NiSi2 [#225]; MACE-MPA-0 (machine-learned potential); unit cell volume (12 atoms): 161.6 Å³